cubic Ba$_{2}$LuPO$_{6}$ (Fm$\bar{3}$m)
functional: PBEsol+D3(BJ)
unit cell volume (40 atoms): 492.3 Å³

tetragonal MgZr$_{3}$Pd$_{4}$ (I4/mmm)
functional: r2SCAN meta-GGA
unit cell volume: 286.6 Å³
number of formula units Z: 2
volume per atom: 17.91 Å³

hexagonal V$_{2}$RhC (P6$_{3}$/mmc)
functional: MACE-MPA-0 (machine-learned potential)
unit cell volume (8 atoms): 95.19 Å³

CsAsSe2 (C2/m)
functional: HSE06 hybrid DFT
unit cell volume (Z = 4): 776.3 Å³
volume per atom: 48.52 Å³

rhombohedral NaZr$_{2}$B$_{5}$ (R$\bar{3}$m)
functional: r2SCAN+rVV10
unit cell volume (hexagonal axes, Z = 6): 562.6 Å³
volume per atom: 11.72 Å³

moganite-type AlPO4 (P2/c)
functional: r2SCAN meta-GGA
unit cell volume (Z = 6): 463.3 Å³

MoB (I41/amd)
functional: HSE06 hybrid DFT
unit cell volume: 162.2 Å³
number of atoms in the cell: 16

monoclinic YAg$_{2}$BiSe$_{4}$ (C2/m)
functional: r2SCAN+rVV10
unit cell volume: 385.1 Å³
number of formula units Z: 2
volume per atom: 24.07 Å³

tetragonal CdHgZn$_{2}$Te$_{4}$ (I$\bar{4}$)
functional: Stillinger-Weber (force field)
unit cell volume (16 atoms): 495.9 Å³

monoclinic Zr$_{4}$Ta$_{2}$Si$_{5}$ (C2/m)
functional: HSE06 hybrid DFT
unit cell volume: 430.0 Å³
number of formula units Z: 2
volume per atom: 19.55 Å³

tetragonal Th$_{2}$Zn (I4/mcm)
functional: DFT (PBEsol)
unit cell volume: 308.1 Å³
number of atoms in the cell: 12

orthorhombic CsSnI$_{2}$Cl (Pnma)
functional: r2SCAN+rVV10
unit cell volume (20 atoms): 823.8 Å³

monoclinic Li$_{2}$HgSiSSe$_{3}$ (Cm)
functional: DFT (PBEsol)
unit cell volume: 366.3 Å³
number of atoms in the cell: 16

cubic Zn$_{2}$V$_{2}$O$_{7}$ (zinc pyrovanadate) (Fd$\bar{3}$m)
functional: r2SCAN meta-GGA
unit cell volume: 901.1 Å³
number of atoms in the cell: 88

cubic In$_{4}$BiN$_{3}$ (P$\bar{4}$3m)
functional: DFT (PBEsol)
unit cell volume (Z = 1): 158.7 Å³

hexagonal BaPdAs (P$\bar{6}$m2)
functional: DFT (PBEsol)
unit cell volume: 75.72 Å³
number of atoms in the cell: 3

orthorhombic H$_{2}$Zn$_{2}$SiO$_{5}$ (Imm2)
functional: DFT (PBEsol)
unit cell volume (Z = 4): 459.4 Å³

trigonal InSiS$_{3}$ (P$\bar{3}$1m)
functional: r2SCAN+rVV10
unit cell volume: 218.5 Å³
number of formula units Z: 2

monoclinic C$_{16}$H$_{12}$CdO$_{5}$ (P2/c)
functional: r2SCAN+rVV10
unit cell volume (Z = 2): 656.9 Å³

tetragonal Li$_{10}$Mg$_{4}$O$_{9}$ (P4$_{2}$/nmc)
functional: r2SCAN meta-GGA
unit cell volume (Z = 2): 435.2 Å³

tetragonal NbRu$_{3}$ (I4/mmm)
functional: r2SCAN meta-GGA
unit cell volume (8 atoms): 116.4 Å³
volume per atom: 14.55 Å³

rhombohedral ordered Ga$_{0.5}$In$_{1.5}$O$_{3}$ (R3)
functional: PBE+D3
unit cell volume (hexagonal axes): 370.7 Å³
number of atoms in the cell: 30

Sm2OS2 (P21/c)
functional: DFT (PBEsol)
unit cell volume: 393.9 Å³
number of atoms in the cell: 20

tetragonal FeNi$_{4}$Zn$_{3}$ (P4/mmm)
functional: BEEF-vdW
unit cell volume (Z = 1): 96.98 Å³
volume per atom: 12.12 Å³

orthorhombic ordered Ge$_{0.7}$Sn$_{0.3}$ (Imm2)
functional: DFT-LDA
unit cell volume (20 atoms): 501.2 Å³

rock-salt columbium carbide (Fm$\bar{3}$m)
functional: rSCAN
unit cell volume: 89.21 Å³
number of formula units Z: 4

orthorhombic Ta$_{3}$N$_{5}$ (tritantalum pentanitride) (Imm2)
functional: PET-OMAD-S+D3(BJ) (machine-learned potential)
unit cell volume (Z = 2): 177.4 Å³

chalcopyrite CuBSe$_{2}$
functional: r2SCAN meta-GGA
unit cell volume: 270.4 Å³
number of atoms in the cell: 16

trigonal Sc$_{3}$In$_{2}$GaN$_{6}$ (P3m1)
functional: DFT (PBEsol)
unit cell volume (Z = 1): 168.0 Å³
volume per atom: 14.00 Å³

spinel cadmium iron oxide
functional: BLYP
unit cell volume (56 atoms): 698.9 Å³
volume per atom: 12.48 Å³

rhombohedral V$_{2}$O$_{3}$ (divanadium trioxide) (R$\bar{3}$m)
functional: DFT (PBEsol)
unit cell volume (hexagonal axes, Z = 3): 271.9 Å³

LiNO3 (R-3c, no. 167)
functional: r2SCAN meta-GGA
unit cell volume (hexagonal axes, 30 atoms): 283.3 Å³